With GGA-PBE, we obtain for a (100)-oriented monoclinic magnesium metasilicate surface (C2/m) (film thickness 15.6 Å) a mean nearest-neighbour distance of 1.786 Å, a separation of the film's two opposite outermost atomic planes of 14.51 Å and a shortest interatomic distance of 1.629 Å.
With GGA-PBEsol, we obtain for cubic HfRu (Pm3̄m) (in the unit cell of TiRu) a mean nearest-neighbour distance of 2.638 Å and a mean distance between the hafnium site and the 8 closest atoms of 2.638 Å.
With GGA-PBEsol, we obtain for CaPd2Si2 (I4/mmm) (on the lattice of CaNi2Si2) a mean nearest-neighbour distance of 2.430 Å and a mean distance between the palladium site and the 4 closest atoms of 2.356 Å.
Calculations on a (110)-oriented zinc-blende gallium phosphide surface (F4̄3m) (film thickness 3.9 Å) with GGA-PBE yield a mean nearest-neighbour distance of 2.308 Å, a separation of the film's two opposite outermost atomic planes of 2.350 Å and a shortest interatomic distance of 2.308 Å.
With GGA-PBEsol, we obtain for orthorhombic ZrPb₂O (Cmmm) (in the unit cell of ZrSn₂O) a mean nearest-neighbour distance of 2.517 Å and a mean distance between the lead site and the 7 closest atoms of 2.829 Å.
With GGA-PBEsol, we obtain for tetragonal SnGeO₄ (I4₁md) ((001) biaxial strain, ε∥ = +3%, ε⊥ = 0) a mean nearest-neighbour distance of 1.931 Å, a shortest Sn–neighbor distance in the first coordination shell of 2.064 Å and a longest Sn–X distance (X = first-shell neighbor) of 2.097 Å.
Calculations on monoclinic CaZrCd₄Sb₄ (P2/m) ((001) biaxial strain, ε∥ = -1.5%, ε⊥ = 0) with GGA-PBEsol yield a mean nearest-neighbour distance of 2.898 Å, a shortest Cd–neighbor distance in the first coordination shell of 2.852 Å and a longest Cd–X distance (X = first-shell neighbor) of 3.135 Å.
With GGA-PBEsol, we obtain for a 2D slab of carbon (+0.75% in-plane uniaxial strain perpendicular to the shortest lattice vector) a mean nearest-neighbour distance of 1.422 Å, a vertical distance between the top and bottom atoms of 0.000 Å, a shortest C–neighbor distance in the first coordination shell of 1.422 Å, a longest C–X distance (X = first-shell neighbor) of 1.428 Å and an in-plane lateral strain of -0.130 %.